DFT results

Nd2Fe17N3 (R-3m) / r²SCAN / electronic DOS at the Fermi energy: 0.36 per eV per atom
Sr4YZn5 (P4/mmm) / r²SCAN / electronic DOS at the Fermi energy: 0.70 per eV per atom
InNb4O5F (P4/mmm) / r²SCAN / electronic DOS at the Fermi energy: 0.18 per eV per atom
Rh2ZrSn (I4/mmm) / r²SCAN / electronic DOS at the Fermi energy: 0.33 per eV per atom
La6Ru2In (C2/m) / r²SCAN / electronic DOS at the Fermi energy: 0.92 per eV per atom
Hf2Se3 (P21/m) / r²SCAN / electronic DOS at the Fermi energy: 0.11 per eV per atom
Zr2CrNi9 (P4/mmm) / r²SCAN / electronic DOS at the Fermi energy: 0.66 per eV per atom
Sr2Pt4ZnSi3 (P-4m2) / r²SCAN / electronic DOS at the Fermi energy: 0.50 per eV per atom
ErAl3 (R-3m) / r²SCAN / electronic DOS at the Fermi energy: 0.28 per eV per atom
CdPdRh2O6 (Cmmm) / r²SCAN / electronic DOS at the Fermi energy: 0.44 per eV per atom
SrAu2In2 (P4/nmm) / r²SCAN / electronic DOS at the Fermi energy: 0.43 per eV per atom
La5YIn6 (Immm) / r²SCAN / electronic DOS at the Fermi energy: 0.44 per eV per atom